BiSe2 (C2/m) by r2SCAN+rVV10 => effective mass of holes in the b direction 0.28 mₑ, hole mass 10° off [10−1] 1.0 mₑ, effective mass of holes at 28° to the ab-plane normal 2.2 mₑ